Computed values

TiVCP (space group P$\bar{3}$m1) by r2SCAN meta-GGA -> mean Bader basin volume V$_{Bader}$ of Ti 8.6 Å³, mean Bader basin volume V$_{Bader}$ of V 8.3 Å³, mean Bader basin volume V$_{Bader}$ of C 12.1 Å³, mean Bader basin volume V$_{Bader}$ of P 18.0 Å³
LiYCdCl$_6$ (space group P$\bar{3}$1c) by r²SCAN+rVV10 -> mean Bader basin volume V$_{Bader}$ of Li 4.0 Å³, mean Bader basin volume V$_{Bader}$ of Y 13.8 Å³, mean Bader basin volume V$_{Bader}$ of Cd 15.6 Å³, mean Bader basin volume V$_{Bader}$ of Cl 30.7 Å³
Ruddlesden–Popper Sr$_3$Ru$_2$O$_7$ (space group Ccce) by r2SCAN meta-GGA -> mean Bader basin volume V$_{Bader}$ of Sr 16.1 Å³, mean Bader basin volume V$_{Bader}$ of Ru 10.3 Å³, mean Bader basin volume V$_{Bader}$ of O 12.6 Å³
C$_{12}$H$_8$N$_2$NaO$_8$P (space group P$\bar{1}$) by r²SCAN+rVV10 -> mean Bader basin volume V$_{Bader}$ of Na 8.6 Å³, mean Bader basin volume V$_{Bader}$ of C 10.0 Å³, mean Bader basin volume V$_{Bader}$ of P 3.0 Å³, mean Bader basin volume V$_{Bader}$ of O 16.4 Å³, mean Bader basin volume V$_{Bader}$ of N 7.2 Å³, mean Bader basin volume V$_{Bader}$ of H 5.4 Å³
tetragonal Co₂DySi₂ (space group I4/mmm) by r2SCAN meta-GGA -> mean Bader basin volume V$_{Bader}$ of Dy 15.1 Å³, mean Bader basin volume V$_{Bader}$ of Co 13.6 Å³, mean Bader basin volume V$_{Bader}$ of Si 14.8 Å³
SrZn$_5$Ga$_7$ (space group Imm2) by r2SCAN meta-GGA -> mean Bader basin volume V$_{Bader}$ of Sr 18.3 Å³, mean Bader basin volume V$_{Bader}$ of Zn 15.8 Å³, mean Bader basin volume V$_{Bader}$ of Ga 18.8 Å³
Sr$_8$AuAs$_5$ (space group I$\bar{4}$) by r²SCAN+rVV10 -> mean Bader basin volume V$_{Bader}$ of Sr 20.5 Å³, mean Bader basin volume V$_{Bader}$ of Au 40.9 Å³, mean Bader basin volume V$_{Bader}$ of As 43.0 Å³
SrAu$_2$Al$_5$ (space group Immm) by r2SCAN meta-GGA -> mean Bader basin volume V$_{Bader}$ of Sr 18.8 Å³, mean Bader basin volume V$_{Bader}$ of Au 37.0 Å³, mean Bader basin volume V$_{Bader}$ of Al 12.7 Å³
Y$_2$BiPaO$_8$ (space group P2/m) by r2SCAN meta-GGA -> mean Bader basin volume V$_{Bader}$ of Y 11.9 Å³, mean Bader basin volume V$_{Bader}$ of Bi 13.4 Å³, mean Bader basin volume V$_{Bader}$ of Pa 14.9 Å³, mean Bader basin volume V$_{Bader}$ of O 12.9 Å³
CaMnCuGe$_2$ (space group I$\bar{4}$m2) by r2SCAN meta-GGA -> mean Bader basin volume V$_{Bader}$ of Ca 13.9 Å³, mean Bader basin volume V$_{Bader}$ of Mn 14.3 Å³, mean Bader basin volume V$_{Bader}$ of Cu 15.9 Å³, mean Bader basin volume V$_{Bader}$ of Ge 23.5 Å³
CaInGa$_6$ (space group Pmm2) by r2SCAN meta-GGA -> mean Bader basin volume V$_{Bader}$ of Ca 14.9 Å³, mean Bader basin volume V$_{Bader}$ of In 26.9 Å³, mean Bader basin volume V$_{Bader}$ of Ga 20.5 Å³
Mo$_3$CrB$_4$ (space group Amm2) by r2SCAN meta-GGA -> mean Bader basin volume V$_{Bader}$ of Mo 12.6 Å³, mean Bader basin volume V$_{Bader}$ of Cr 9.2 Å³, mean Bader basin volume V$_{Bader}$ of B 8.2 Å³